Computed values

Ni2Y5Te [I4/mcm, #140] by r2SCAN -> DOS at the Fermi level 0.77 per eV per atom
NbLi7O6 [R3, #146] by r2SCAN -> formation energy per atom -2.32 eV per atom
KNd(CO3)2 [Pc], (10-1) surface by r²SCAN+rVV10 -> surface energy per unit area 0.59 J m⁻²
In2MgSiO6 [R-3, #148] by TASK -> direction-averaged hole mass mh (harmonic mean) 2.162 mₑ
Ag3TaSe2S2 [Cmm2] by r²SCAN+rVV10 -> stiffness coefficient c11 36.4 GPa, stiffness coefficient c12 25.7 GPa, stiffness coefficient c13 10.3 GPa, stiffness coefficient c22 41.1 GPa, stiffness coefficient c23 11.4 GPa, stiffness coefficient c33 52.5 GPa
WNbTa2 [P4/mmm, #123] by r2SCAN -> resistivity × MFP, worst axis 5.20 ×10⁻¹⁶ Ω m²
Pt3Si [I4/mcm, #140] by r2SCAN -> L* value 79, redness (a*) -1, CIELAB yellow-blue coordinate b* 4, CIELAB chroma C* 4
Ag4Ge [I4/m, #87] by r2SCAN -> formation energy per atom 0.11 eV per atom